First-principles data

* YFeCo₃B (space group P6/mmm, no. 191): r²SCAN (remark: Frozen waves, with the older PAW data and other k-points and smearing, don't reproduce the mode at 39 cm⁻¹, so its frequency and any shift are doubtful) % change in a per 1% change in cell volume 0.37, % change in c per 1% change in cell volume 0.26
* Y₅Zn₂Ga (space group I4/mcm, no. 140): r²SCAN E_f -0.38 eV atom⁻¹
* Mn₃Ge (space group Cmcm, no. 63): r²SCAN modulus of rigidity 48 GPa, Young modulus 119 GPa
* InPS₄ (space group I4̄, no. 82): r²SCAN shifted to the HSE06 gap photon energy at which the direct absorption coefficient reaches 1 μm⁻¹ 3.64 eV, computed absorption onset relative to the band gap 0.15 eV, photon energy at which the direct absorption coefficient reaches 10 μm⁻¹ 4.05 eV, direct absorption coefficient at 589 nm 0.00 per μm, ideal solar cell efficiency for a 0.5 μm thick absorber with direct absorption only 0.7 %
* Pd₇SnBi₂P₂ (space group I4/mmm, no. 139): r²SCAN plasma energy 4.35 eV, square root of the mean-square Fermi velocity 6.55 ×10⁵ m/s, product of resistivity and mean free path 18.4 ×10⁻¹⁶ Ω m², minimum plasma frequency 1.93 eV, plasma frequency along the direction where it is highest 5.15 eV, ρλ along the most favorable axis 13.5 ×10⁻¹⁶ Ω m²
* K₄Na₂BiP (space group P6̄m2, no. 187): r²SCAN+rVV10 average K Bader charge 0.70 e, average Na Bader charge 0.75 e, average Bi Bader charge -2.12 e, average P Bader charge -2.18 e
* CuMg₅Ni₂O₈ (space group P4/mmm, no. 123): r²SCAN+U B/G ratio 1.69, v_l 8.17 km s⁻¹, transverse elastic wave velocity v_t 4.70 km s⁻¹, Debye-averaged speed of sound 5.22 km s⁻¹, Debye temperature T_D 741 K, κ_L,min 2.2 W/m-K
* Pt₃In (space group I4/mmm, no. 139): r²SCAN n(Pt 5d) per atom summed over filled states 9.0, band center ε_5d − E_F of occupied Pt states -3.19 eV, n(In 5s) per atom summed over filled states 1.1, band center ε_5s − E_F of occupied In states -6.84 eV, n(In 5p) per atom summed over filled states 2.1, band center ε_5p − E_F of occupied In states -4.80 eV
* SrRhOsO₆ (space group P312, no. 149): r²SCAN shortest Os–O bond length 1.90 Å, shortest Rh–O bond length 1.99 Å, shortest Sr–O bond length 2.54 Å
* Co₄Ni₄As₃P (space group I4mm, no. 107): r²SCAN crystallographic density D_x 8.460 g/cc, mean nearest-neighbour (NN) spacing 2.221 Å, lattice parameter a 5.003 Å, unit cell dimension c 11.39 Å, average distance d_avg from P to the 5 nearest atoms 2.192 Å, average distance d_avg from As to the 5 nearest atoms 2.296 Å
* In (101) deposited on YVO₄ (100) (zircon structure): r²SCAN+rVV10 with HSE06 band edges n-type SBH 0.26 eV
* orthorhombic Cu₂CdGeSe₄: r²SCAN average vibrational frequency of the copper atoms 117 cm-1, average vibrational frequency of the cadmium atoms 95 cm-1, average vibrational frequency of the germanium atoms 192 cm-1, average vibrational frequency of the selenium atoms 155 cm-1